Computed values

| Compound | Symmetry | Method | Result |
|---|---|---|---|
| sodium gadolinium selenide NaGdSe₂ | #166 | r2SCAN+rVV10 | unit cell volume (hexagonal axes, Z = 3) 307.8 Å³; volume per atom 25.65 Å³ |
| La-Mg-Bi compound LaMg₃Bi₃ | #176 | r2SCAN+rVV10 | unit cell volume (Z = 2) 523.2 Å³ |